DFT results

Mn1 O1 S3 Sr2 (P-1) by r²SCAN => volume of the unit cell (56 atoms) 1239 Å³, volume per atom 22.12 Å³
Ag1 Nb4 (Fmmm) by PBEsol => volume of the conventional unit cell 345.3 Å³, number of atoms in the cell 20, volume per atom 17.27 Å³
Co (R-3m) by PBEsol => unit cell volume (hexagonal axes, 9 atoms) 93.13 Å³
Ca1 Ga2 (Imma) by WC => unit cell volume 247.6 Å³, number of atoms in the cell 12
I2 Pb1 (P4_2/mnm) by MACE-MPA-0 (machine-learned potential) => volume of the conventional unit cell (6 atoms) 290.7 Å³
As3 Ga3 In1 Sb1 (P3m1) by PET-OMAD-S (machine-learned potential) => cell volume V (8 atoms) 204.3 Å³
Ca1 S4 Sr3 (Cmmm) by optB88-vdW => unit cell volume (16 atoms) 425.2 Å³
Br6 Cr3 I1 Te1 (P3m1) by r2SCAN+rVV10 => conventional cell volume 308.3 Å³, number of atoms in the cell 11
Ruddlesden-Popper Ba2SnO4 (I4/mmm) by LDA => cell volume V (Z = 2) 223.7 Å³
Mn5 W4 (P-3m1) by PBEsol => conventional cell volume (Z = 1) 116.6 Å³
Pd1 Tc1 (P-6m2) by r²SCAN => cell volume V 28.74 Å³, number of formula units Z 1
Ag1 Ca1 Pd1 Si2 (I-4m2) by PET-OMat-S (machine-learned potential) => volume of the unit cell 184.6 Å³, number of atoms in the cell 10, volume per atom 18.46 Å³
C2 Si1 Ti1 (P6_3mc) by PET-OMAD-S (machine-learned potential) => conventional cell volume 93.09 Å³, number of atoms in the cell 8
Ag1 Al2 Ni3 (P4/mmm) by TM => volume of the conventional unit cell (Z = 1) 73.67 Å³
Mn2 Se4 Si1 (Pnma) by r2SCAN+rVV10 => cell volume 631.1 Å³, number of formula units Z 4
C1 Si3 (P2/m) by PBEsol => volume of the unit cell 108.2 Å³, number of formula units Z 2
Fe8 Ga1 Ti3 (R3m) by r²SCAN => volume of the conventional unit cell (hexagonal axes) 472.0 Å³, number of atoms in the cell 36, volume per atom 13.11 Å³
Al1 Cu1 (P-6m2) by PBEsol => cell volume 26.51 Å³, number of formula units Z 1
Bi2In2STe5 (R3m) by r2SCAN+rVV10 => unit cell volume (hexagonal axes) 951.0 Å³, number of atoms in the cell 30
Pb4 S3 Se1 (Pm-3m) by BLYP => cell volume (8 atoms) 237.9 Å³
Cd3 Mg1 Se3 Te1 (R3m) by PBEsol => conventional cell volume (hexagonal axes) 700.5 Å³, number of formula units Z 3, volume per atom 29.19 Å³
Ag1 P1 Se1 (Pnma) by PET-MAD-S 1.6 (machine-learned potential) => cell volume (Z = 4) 275.3 Å³
F3 Hg1 Sr1 (R3c) by PBE => unit-cell volume (hexagonal axes) 590.2 Å³, number of formula units Z 6, volume per atom 19.67 Å³
TiMoSi4 (F222) by r2SCAN+rVV10 => unit cell volume 326.6 Å³, number of atoms in the cell 24
Cd2 Sc1 (P6/mmm) by BEEF-vdW => conventional cell volume (Z = 1) 68.02 Å³
Au1 Ga1 S1 Te1 (Cc) by HSE06 => unit cell volume 430.6 Å³, number of atoms in the cell 16
Ba2 C6 Th1 (Cmmm) by r2SCAN+rVV10 => volume of the unit cell (Z = 4) 724.0 Å³
K1 Nb1 S2 (P6_3/mmc) by PBEsol => conventional cell volume 156.1 Å³, number of formula units Z 2
Ga1 Mg1 Sc1 Se4 (P222) by LAK => cell volume (7 atoms) 197.6 Å³, volume per atom 28.23 Å³
Al4 O9 V2 (P-3c1) by r2SCANh => volume of the unit cell 270.0 Å³, number of formula units Z 2
Ge5 Sn3 (I-42m) by GFN1-xTB (tight binding) => unit cell volume 312.1 Å³, number of formula units Z 2
As1 Ca1 H1 Mg1 (P4/nmm) by r²SCAN => unit cell volume (8 atoms) 147.2 Å³, volume per atom 18.41 Å³